Computed values

* Cu2InGaTe4 (space group Amm2): PET-OMat-S (machine-learned potential) energy relative to the I-42m order 7.394 meV/atom